MS-PBEl gives tetragonal niobium monosulfide (space group I41md) a cell volume V (Z = 4) of 123.8 Å³.
DFT-r2SCAN predicts that Mn2FeSe4 (space group I-42m) has a cell volume (Z = 2) of 343.3 Å³.
r2SCAN+rVV10 gives monoclinic C9H3FMn2O6 (space group C2/c) a volume of the unit cell of 947.5 Å³ and a number of formula units Z of 4.
SCAN predicts that B2 cesium chloride has a conventional cell volume of 69.84 Å³ and a number of atoms in the cell of 2.
DFT-r2SCAN predicts that Mg3Ni2In2 (space group R-3m) has a unit cell volume (hexagonal axes) of 369.3 Å³ and a number of formula units Z of 3.
CHGNet 0.3.0+D3(BJ) (machine-learned potential) predicts that hexagonal potassium bismuthide (space group P63/mmc) has a cell volume (8 atoms) of 346.9 Å³ and a volume per atom of 43.36 Å³.
SevenNet-0 (machine-learned potential) gives orthorhombic thorium ditelluride (space group Pnma) a cell volume V (Z = 4) of 375.4 Å³.
DFT-r2SCAN predicts that orthorhombic Y3Pt2Ge5 (space group Cmcm) has a cell volume V (Z = 4) of 813.2 Å³.
r2SCAN+SOC gives B2 ScZn (space group Pm-3m) a cell volume V of 36.92 Å³, a number of formula units Z of 1 and a volume per atom of 18.46 Å³.
DFT-PBEsol predicts that rhombohedral Hf6Pt7Ge3As4 (space group R3) has a unit cell volume (hexagonal axes) of 1186 Å³ and a number of atoms in the cell of 60.
DFT-r2SCAN predicts that tetragonal ZnBe2N2 (space group I-4m2) has a unit cell volume (Z = 8) of 351.2 Å³.
DFT-r2SCAN predicts that trigonal Y3CuAu2 (space group P-3m1) has a unit cell volume (12 atoms) of 268.7 Å³.
r2SCAN+U predicts that tetragonal Mn2PtO6 (space group P42/mnm) has a cell volume V (18 atoms) of 176.0 Å³.
DFT-r2SCAN gives tetragonal RhOF (space group P42/m) a cell volume V of 137.6 Å³ and a number of atoms in the cell of 12.
DFT-r2SCAN gives Mg5ZnTe3Se3 (space group R3) a unit-cell volume (hexagonal axes, 36 atoms) of 1049 Å³ and a volume per atom of 29.13 Å³.
rev-vdW-DF2 gives SnPtS4 (space group C2/m) a volume of the unit cell (Z = 2) of 250.9 Å³ and a volume per atom of 20.91 Å³.
PET-MAD-S 1.6 (machine-learned potential) gives Cs4SnPI3 (space group P-6m2) a volume of the unit cell (Z = 1) of 514.4 Å³.
r2SCAN+rVV10 gives PmAgBi2 (space group P4/nmm) a cell volume of 213.8 Å³ and a number of formula units Z of 2.
r2SCAN+rVV10 predicts that monoclinic Tl2PbZrS4 (space group C2/c) has a conventional cell volume of 814.1 Å³ and a number of atoms in the cell of 32.
DFT-r2SCAN predicts that orthorhombic Sc2Pt (space group Pnma) has a unit cell volume of 244.2 Å³ and a number of atoms in the cell of 12.
PET-MAD-S 1.6+D3(BJ) (machine-learned potential) predicts that BiAsN2F2 (space group C2/c) has a conventional cell volume (24 atoms) of 364.1 Å³.
DFT-r2SCAN gives tetragonal BiCuBr4 (space group P4122) a unit cell volume (24 atoms) of 750.2 Å³.
rVV10 predicts that orthorhombic IrGaS (space group Pmn21) has a unit cell volume (Z = 2) of 103.5 Å³.
DFT-r2SCAN predicts that orthorhombic Nb3Ru (space group Cmmm) has a cell volume V (Z = 2) of 135.2 Å³ and a volume per atom of 16.90 Å³.